DFT results

Tl2Gd3Cu5S8 (space group Cm) | r2SCAN meta-GGA | largest on-site spin moment (sphere-integrated): 6.95 Bohr magnetons
cesium nickel indium fluoride Cs2Ni3InF12 (space group No. 166) | r2SCAN+U | largest on-site spin moment (sphere-integrated): 1.53 Bohr magnetons
Ca2MnN3 (space group Cmce) | r2SCAN meta-GGA | largest on-site spin moment (sphere-integrated): 1.27 Bohr magnetons | relative energy of the lowest-lying non-altermagnetic spin structure (lowest altermagnet taken as zero): -7.6 meV per magnetic atom
La3MnGa3 intermetallic (space group No. 12) | r2SCAN meta-GGA | largest on-site spin moment (sphere-integrated): 3.99 Bohr magnetons
Zr5FeAu2 intermetallic (space group No. 55) | r2SCAN meta-GGA | largest on-site spin moment (sphere-integrated): 0.38 Bohr magnetons | average spin splitting in the highest 1 eV of occupied states: 0.015 eV | average spin splitting within 1 eV above the conduction band minimum: 0.024 eV | maximum current spin polarization: 6 %
scandium iron cobalt carbide ScFeCo2C (space group No. 123) | r2SCAN meta-GGA | largest on-site spin moment (sphere-integrated): 1.65 Bohr magnetons
Pu3Br7F (space group Cm) | r2SCAN+rVV10 | largest on-site spin moment (sphere-integrated): 4.75 Bohr magnetons
Fe2(TeO3)3 (space group No. 62) | r2SCAN+U | largest on-site spin moment (sphere-integrated): 3.93 Bohr magnetons | relative energy of the lowest-lying non-altermagnetic spin structure (lowest altermagnet taken as zero): -2.9 meV per magnetic atom [measured: Fe2(TeO3)3 (phase not stated): ordered moment 4.6 μB (for Fe, helical structure, plane normal along c, neutron diffraction)]
double perovskite Ba2CaIrO6 | r2SCAN meta-GGA | largest on-site spin moment (sphere-integrated): 1.14 Bohr magnetons
Ti5VAu2 intermetallic (space group No. 115) | r2SCAN meta-GGA | largest on-site spin moment (sphere-integrated): 1.63 Bohr magnetons
strontium magnesium platinum oxide Sr2MgPtO6 (space group No. 225) | r2SCAN meta-GGA | largest on-site spin moment (sphere-integrated): 0.50 Bohr magnetons
spinel CuFeRh4S8 | r2SCAN meta-GGA | largest on-site spin moment (sphere-integrated): 3.37 Bohr magnetons
yttrium manganese chloride Y7MnCl12 (space group No. 148) | r2SCAN+rVV10 | largest on-site spin moment (sphere-integrated): 2.78 Bohr magnetons
Ti2VAl2 (space group Amm2) | r2SCAN meta-GGA | largest on-site spin moment (sphere-integrated): 1.37 Bohr magnetons
Co4ZnGe2 (space group R-3m) | r2SCAN meta-GGA | largest on-site spin moment (sphere-integrated): 0.63 Bohr magnetons
Y2MnPt4Ga3 intermetallic (space group No. 115) | r2SCAN meta-GGA | largest on-site spin moment (sphere-integrated): 3.91 Bohr magnetons
gadolinium chromium boride GdCrB4 (space group No. 55) | r2SCAN meta-GGA | largest on-site spin moment (sphere-integrated): 6.95 Bohr magnetons | relative energy of the lowest-lying non-altermagnetic spin structure (lowest altermagnet taken as zero): -129 meV per magnetic atom
potassium cobalt fluoride K2CoF4 (space group No. 12) | r2SCAN+U | largest on-site spin moment (sphere-integrated): 2.62 Bohr magnetons
TiCoNiGe (space group F-43m) | r2SCAN meta-GGA | largest on-site spin moment (sphere-integrated): 1.32 Bohr magnetons
TlCuPu2S4 (space group Cmcm) | r2SCAN meta-GGA | largest on-site spin moment (sphere-integrated): 4.71 Bohr magnetons
gadolinium aluminum germanide Gd2AlGe6 (space group No. 12) | r2SCAN meta-GGA | largest on-site spin moment (sphere-integrated): 7.10 Bohr magnetons | relative energy of the lowest-lying non-altermagnetic spin structure (lowest altermagnet taken as zero): -14 meV per magnetic atom
D019 WCo3 (space group No. 194) | r2SCAN meta-GGA | largest on-site spin moment (sphere-integrated): 1.13 Bohr magnetons
RbWOBr4 (space group No. 12) | r2SCAN+U+rVV10 | largest on-site spin moment (sphere-integrated): 0.44 Bohr magnetons
HfNbZn4 intermetallic (space group No. 216) | r2SCAN meta-GGA | largest on-site spin moment (sphere-integrated): 0.88 Bohr magnetons